First-principles data

Pd₃Pt₄Zn₂ in C2/m, No. 12 was studied in r²SCAN, where its avg. Bader vol. (Pd) equals 14.9 Å3, its avg. Bader vol. (Pt) equals 16.6 Å3 and its avg. Bader vol. (Zn) equals 10.8 Å3.

Within r²SCAN+rVV10 and r²SCAN, Sr₂GeSe₄ in P2₁, No. 4 (remark: signs depend on the cell's orientation) is found to have a piezoelectric stress coefficient e14 of 0.00 C/m2, a piezoelectric stress coefficient e16 of 0.06 C/m2, a piezoelectric stress coefficient e21 of 0.06 C/m2, a piezoelectric stress coefficient e22 of 0.77 C/m2, a piezoelectric stress coefficient e23 of -0.02 C/m2 and a piezoelectric stress coefficient e25 of -0.03 C/m2.

YPt₂B₂C in I4/mmm, No. 139 was studied in PET-OMat-S (machine-learned potential), where its elastic stiffness coefficient c44 equals 60.46 GPa and its Poisson's ratio (Hill) equals 0.321.

Electrons in Ba2LuSbO6 in Fm-3m was studied in HSE06 + spin-orbit coupling, where its largest ratio of power factor to scattering time at 300 K equals 2.5 ×10¹⁰ W/(m K² s), its largest ratio of power factor to scattering time at 600 K equals 6.7 ×10¹⁰ W/(m K² s) and its largest ratio of power factor to scattering time at 900 K equals 13 ×10¹⁰ W/(m K² s).